SevenNet-0+D3(BJ) (machine-learned potential) predicts that CaAgI<sub>2</sub>Br in No. 5 has a unit cell volume (20 atoms) of 652.8 Å³ and a volume per atom of 32.64 Å³.
r2SCAN meta-GGA gives L10 iron palladium in No. 123 a cell volume V (Z = 1) of 27.40 Å³.
optB86b-vdW gives NaCaLuH<sub>6</sub> in No. 174 a cell volume V of 96.18 Å³ and a number of formula units Z of 1.
r2SCAN meta-GGA gives ZrSn<sub>2</sub>S<sub>6</sub> in No. 164 a cell volume (Z = 1) of 218.2 Å³ and a volume per atom of 24.24 Å³.